DFT results

formula; symmetry; functional; result
In2Ga3AlP6; C2; PBE; cell volume (24 atoms) 541.4 Å³
trigonal Te; P3121; r2SCAN+D3(BJ); cell volume (3 atoms) 103.5 Å³